Au2Mg2Pd5 (C2/m) by r²SCAN → R at λ = 450 nm 55 %, R at λ = 550 nm 59 %, R at λ = 633 nm 62 %, R at λ = 650 nm 62 %
KLu2NbO6 (P21/c) by GGA-PBEsol → incompressibility 118 GPa
Cs2Li2O4Ti (P-1) by r²SCAN → incompressibility 40 GPa
CaIn3Sn2 (Cmmm) by r²SCAN → main component V_zz of the EFG tensor at Ca 0.18 ×10²¹ V/m², η of the EFG at Ca 0.09, Ca NQCC (absolute value) 0.173 MHz, highest nuclear quadrupole resonance frequency of calcium 0.037 MHz, main component V_zz of the EFG tensor at Sn -2.03 ×10²¹ V/m², η of the EFG at Sn 0.36
CdS4Zn3 (I-42m) by r²SCAN → E_f -0.93 eV/atom
MoCr2Si6 (C222), at 600 K by r²SCAN → lattice thermal conductivity along the a axis 8.3 W/m-K, lattice thermal conductivity along the b axis 8.8 W/m-K, κ_L along c 10 W/m-K
HfRuSc4 (P4/mmm) by r²SCAN+rVV10 → mean atomic volume 21.7 A^3/atom
CoMnMo (Imma) by r²SCAN → incompressibility 217 GPa
IrSbSe (Pca21) by HSE06 + SOC → S_undoped(900 K) with DOS scattering -668 μV K⁻¹
S6Se2VW3 (P3m1) by optB88-vdW → magnetic moment 0.07 Bohr magnetons per atom
Cu2HgSe2SiTe2 (C2), (001) slab, outermost layer half a plane of Hg, subsurface Te by r²SCAN+rVV10 → change in distance of the outermost Hg atoms from the slab midplane on relaxation -1.19 angstrom
F7RaTa (P21/m) by r²SCAN → computed minimum vertical band gap in the presence of SOC 6.44 eV